Computed values

Y4RhSn (C2/c) / DFT-r2SCAN / total spin mag. moment incl. SO coupling: 0.36 μB per formula unit